Computed values

At the LAK level, Sc6BCSn2 [Fm-3m] (remark: doubtful: it includes the strain energy of another functional's geometry) shows a Sc3BSn–Sc3CSn mixing energy (Pm-3m endmembers as reference) of -9.550 meV/atom.